Calculated properties

When HfTi2N3 (I4/mmm) is calculated with r2SCAN, the lowest zone-center optical phonon frequency (negative if imaginary) is 162.7 cm^-1.

When Ge3Si5 (Cmm2) (-0.8% uniaxial strain along [010]) is calculated with Tersoff (force field), the lowest zone-center optical phonon frequency (negative if imaginary) is 171.2 cm^-1.